Within DFT-PBE, La1 Mn1 O3 (R-3c, rhombohedral) is found to have a unit-cell volume (hexagonal axes, 30 atoms) of 365.5 Å³.
Be1 Cd3 Te4 (Cm, monoclinic) was studied in DFT (LDA), where its unit-cell volume equals 472.9 Å³ and its number of formula units Z equals 2.
Within DFT-r2SCAN, C3 Nb4 (R-3m, rhombohedral) is found to have a unit cell volume (hexagonal axes, Z = 3) of 262.5 Å³.
Within DFT-r2SCAN, Cr1 Ru1 V2 (P4/mmm, tetragonal) is found to have a unit cell volume (Z = 1) of 52.44 Å³ and a volume per atom of 13.11 Å³.
O6 Pb1 Sr1 Ti2 (P4/mmm, tetragonal) was studied in r2SCAN+rVV10, where its unit cell volume (Z = 1) equals 119.8 Å³.
Within DFT-r2SCAN, Cr1 Ge1 Mn1 (P6₃/mmc, hexagonal) (remark: doubtful) is found to have a unit cell volume of 80.50 Å³, a number of atoms in the cell of 6 and a volume per atom of 13.42 Å³.
Within HSEsol, Li2LaAlO4 (I-42m) is found to have a cell volume V of 174.5 Å³ and a number of atoms in the cell of 16.
Within DFT-r2SCAN, Al31 Cu1 O48 (R3, rhombohedral) is found to have a unit cell volume (hexagonal axes) of 2047 Å³ and a number of formula units Z of 3.
Within r2SCAN+U+rVV10, CoHPO₃·H₂O (Pca2₁, orthorhombic) is found to have a conventional cell volume of 704.2 Å³ and a number of formula units Z of 8.
S3 Se3 Ti2 Zr1 (R3, rhombohedral) was studied in rev-vdW-DF2, where its cell volume (hexagonal axes, 27 atoms) equals 576.8 Å³ and its volume per atom equals 21.36 Å³.
Na2 O4 W1 (P6₃/mmc, hexagonal) was studied in r2SCANh, where its unit cell volume (28 atoms) equals 379.4 Å³.
Ga3B3N4P2 (P3m1) was studied in rev-vdW-DF2, where its volume of the conventional unit cell (12 atoms) equals 134.1 Å³.
Within DFT-r2SCAN, Ge2 La1 Pt3 (P6/mmm, hexagonal) is found to have a volume of the conventional unit cell of 113.0 Å³ and a number of formula units Z of 1.
Within PBE0, c-Hf₃N₄ is found to have a volume of the conventional unit cell of 300.2 Å³, a number of formula units Z of 4 and a volume per atom of 10.72 Å³.
vacancy-ordered double perovskite Rb₂ZrCl₆ was studied in DFT (LDA), where its volume of the unit cell equals 935.9 Å³ and its number of atoms in the cell equals 36.
Within DFT-PBE, O6 Pb2 Ta1 Ti1 (P4/mmm, tetragonal) is found to have a cell volume of 131.6 Å³ and a number of atoms in the cell of 10.
Cu1 Ga2 N5 Si2 (P1, triclinic) was studied in DFT-r2SCAN, where its unit cell volume (40 atoms) equals 414.8 Å³.
Ho2Ni2In (Cmmm) was studied in r2SCAN+rVV10, where its volume of the unit cell equals 194.9 Å³ and its number of formula units Z equals 2.
CsAg2F5 (C2/c) was studied in r2SCAN+rVV10, where its unit cell volume equals 569.9 Å³, its number of formula units Z equals 4 and its volume per atom equals 17.81 Å³.
Within r2SCAN+rVV10, Al2 Ga1 Ge1 Ir4 K1 (P4/nmm, tetragonal) is found to have a cell volume V (18 atoms) of 303.1 Å³.
Within MACE-MPA-0 (machine-learned potential), Mg1 N2 Sn1 (R-3m, rhombohedral) is found to have a conventional cell volume (hexagonal axes) of 189.7 Å³, a number of atoms in the cell of 12 and a volume per atom of 15.80 Å³.
Within DFT-r2SCAN, Co2 Ga2 Ir1 Mn2 Pd1 (P-4m2, tetragonal) is found to have a conventional cell volume of 104.7 Å³, a number of formula units Z of 1 and a volume per atom of 13.09 Å³.
Within DFT-r2SCAN, Cu3 Mg2 O6 Sb1 (C2/m, monoclinic) is found to have a cell volume of 283.7 Å³ and a number of atoms in the cell of 24.
Mg4 Si1 (P4/mmm, tetragonal) was studied in DFT-r2SCAN, where its cell volume V equals 309.6 Å³, its number of atoms in the cell equals 15 and its volume per atom equals 20.64 Å³.
Within DFT-r2SCAN, Cd1 Hg1 Mg2 Te5 Zn1 (Cm, monoclinic) is found to have a unit cell volume of 665.6 Å³ and a number of atoms in the cell of 20.
L12 Pt3Ni (Pm-3m) was studied in DFT-PBEsol, where its unit-cell volume (4 atoms) equals 55.94 Å³.
Within DFT-r2SCAN, Fe1 Mn1 V2 (P4/mmm, tetragonal) (remark: doubtful) is found to have a unit cell volume of 52.89 Å³, a number of formula units Z of 1 and a volume per atom of 13.22 Å³.
Within DFT-PBEsol, Co2 Hf1 Mg1 (Fm-3m, cubic) is found to have a volume of the conventional unit cell of 221.2 Å³, a number of atoms in the cell of 16 and a volume per atom of 13.82 Å³.
Cl5 H8 N1 (I4₁/a, tetragonal) was studied in r2SCAN+rVV10, where its unit cell volume (56 atoms) equals 959.8 Å³ and its volume per atom equals 17.14 Å³.
Ag1 Cr1 O4 Sr2 (P4/mmm, tetragonal) was studied in PET-OMat-S (machine-learned potential) (remark: not the ground state), where its conventional cell volume (Z = 1) equals 119.5 Å³.
Within r2SCAN+rVV10, Na3Pr2YO6 (Fddd) is found to have a volume of the conventional unit cell (96 atoms) of 1423 Å³ and a volume per atom of 14.82 Å³.
Cd1 Hg1 Mg2 Se4 (Cm, monoclinic) was studied in DFT-HSE06, where its volume of the conventional unit cell equals 444.4 Å³ and its number of formula units Z equals 2.